DFT results

With r2SCAN, we obtain for AlGaTa in Cmcm an optical reflectivity R at 450 nm of 46 %, an optical reflectivity R at 550 nm of 45 %, an optical reflectivity R at 633 nm of 47 % and an optical reflectivity R at 650 nm of 48 %.
With r2SCAN, we obtain for Zn2Ru2CaB in P4/mmm a wavelength at the reflectance minimum of 660 nm and a reflectivity at the dip of 35 %.
With r²SCAN+U, we obtain for K3Fe5P6O24 in C2/c an average Bader volume of K of 20.3 Å3, an average Bader volume of Fe of 8.2 Å3, an average Bader volume of P of 2.8 Å3 and an average Bader volume of O of 15.8 Å3.
With r²SCAN+rVV10, we obtain for ordered CaBr1.5Cl0.5 in C2/m an average electron effective mass of 0.85 mₑ.
Calculations on La2Pt2O5 in P42/m with r2SCAN yield a valence-band separation Ev1 − Ev2 of 0.02 eV.
Calculations on ordered Ga0.6Al0.4P0.2As0.8 in R3m (cell parameters taken from In3Al2PAs4) with LAK yield a calculated minimum vertical band gap of 0.966 eV.
With r²SCAN with HSE06 band edges, we obtain for LaPt5 on GaN(10-10) (remark: this method failed its lab check) a φBn of 1.61 eV and a φBp of 1.55 eV.
Calculations on a substitutional Al impurity at the Ge site paired with a substitutional As impurity at the Ge site in rutile germanium oxide in P4_2/mnm with HSE06 yield a total magnetization for charge state q = 0 of 0 Bohr magnetons.
Calculations on Cu2Nb in I4/mmm with BEEF-vdW yield a density of states N(E) averaged over approximately EF ± 0.2 eV of 0.737 states/eV per atom and a ⟨vF⟩ of 5.528 10⁵ m/s.
Calculations on Sc3SbSe2 in C2/c with r²SCAN+rVV10 yield a ΔE for the lowest-energy site swap of two unlike atoms of 6.97 eV.
With r²SCAN+rVV10, we obtain for C10H17NO3 in P21 a calculated band gap of 5.2 eV.
Calculations on a film of chromium disilicide (10-10) [P6_222] on thallium bromide (110) [Pm-3m] with r²SCAN+rVV10 yield a closest atomic contact across the interface of 2.37 Å.
Calculations on Mo2ScBa3O9 in Cm with r²SCAN+U yield an elastic tensor component C11 of 276 GPa, an elastic tensor component C12 of 91.2 GPa, an elastic tensor component C13 of 98.5 GPa, an elastic tensor component C22 of 292 GPa, an elastic tensor component C23 of 93.4 GPa and an elastic tensor component C33 of 280 GPa.
Calculations on Sn3HfO8 in P2 (external pressure of 3 GPa) with r2SCAN yield a cell length a of 4.778 Å, a b-axis length of 5.700 Å, a c lattice constant of 5.204 Å, a ρ of 7.764 g/cm³, an average nearest-neighbor distance ⟨dNN⟩ of 2.025 Å and a minimum first-shell coordination distance d_min of Sn of 2.015 Å.
Calculations on the Tutton salt Cs2Cr(SO4)2·6H2O (10-2) surface (top layer H, then O, a half-occupied layer of H, a half-occupied layer of H, H and O) with r²SCAN+U yield a calculated surface gap of 2.03 eV.
With r²SCAN shifted to the HSE06 gap, we obtain for CuNa2KH4 in I-4 an absorption threshold for vertical transitions at α = 1 μm⁻¹ of 3.01 eV, a calculated absorption edge offset above Eg of 0.46 eV, an absorption threshold for vertical transitions at α = 10 μm⁻¹ of 3.65 eV, a direct optical absorption coefficient α at λ = 589 nm of 0.00 per μm and an ideal solar cell efficiency η (thickness L = 0.5 μm, direct absorption) of 3.6 %.
Calculations on Pd4SnSi3 in Pm with HSE06 yield a calculated band gap of 0.0 eV.
Calculations on B14Se5 in P21/m with the RPA on the volume (on r²SCAN's orbitals) yield a V0 (RPA) of 12.90 Å³ per atom.
Calculations on NiV4B4 in C2/m (spin-orbit: if heavy) with r2SCAN yield a phonon-limited resistivity at 300 K along the most conductive direction (r2SCAN, with any spin-orbit correction) of 21.35 μΩ·cm, a resistivity along the most resistive direction divided by that along the least resistive (r²SCAN, any spin-orbit correction included) of 1.75, a ρph(77 K) from Ziman's formula (r2SCAN, with any SOC correction) of 1.24 μΩ·cm, a temperature coefficient of resistivity (TCR) due to electron-phonon scattering at 300 K of 0.471 % per K, a Drude relaxation time at 300 K (r2SCAN, with any spin-orbit correction) of 17.8 fs and a bare plasma frequency from the r2SCAN functional, after any correction for spin-orbit effects of 3.27 eV.
With r2SCAN, we obtain for VBiSr2O6 in Cmc2_1 a vibrational free energy at 50 K of 59 meV per atom, a vibrational free energy at 100 K of 56 meV per atom, a vibrational free energy at 200 K of 43 meV per atom, a vibrational free energy at 298 K of 21 meV per atom, a vibrational free energy at 600 K of -82 meV per atom and a vibrational free energy at 1000 K of -275 meV per atom.
With r²SCAN+rVV10, we obtain for C24H22N4O6 in P-1 an elastic tensor component C44 of 23.4 GPa, an elastic tensor component C55 of 8.3 GPa, an elastic tensor component C66 of 6.7 GPa, an elastic tensor component C14 of 2.2 GPa, an elastic tensor component C15 of 1.6 GPa and an elastic tensor component C16 of -0.4 GPa.
Calculations on CsNa2NbO4 in I-42m with PBEsol (remark: doubtful) yield a directionally averaged hole effective mass (harmonic mean) of 2.352 mₑ.
With r2SCAN, we obtain for RhCaSi in P4/nmm an elastic stiffness c33 of 78.39 GPa, an elastic stiffness c44 of 46.97 GPa, a ν_VRH of 0.221, a polycrystalline longitudinal sound velocity of 5.504 km s⁻¹, a polycrystalline shear wave velocity of 3.293 km s⁻¹ and an elastic Debye temperature θD of 402.9 K.
Calculations on InHf5 in Cmmm with r2SCAN yield an elastic tensor component C11 of 144 GPa, an elastic tensor component C12 of 88.6 GPa, an elastic tensor component C13 of 84.6 GPa, an elastic tensor component C22 of 132 GPa, an elastic tensor component C23 of 98.6 GPa and an elastic tensor component C33 of 135 GPa.